Within r2SCAN, orthorhombic MgRh$_2$Ge (Pnma) is found to have a magnetic moment of 0.0 μB/atom.
orthorhombic TlCaBr$_3$ (thallium calcium bromide) (Cmcm) was studied in r2SCAN+rVV10, where its magnetic moment equals 0.0 μB/atom.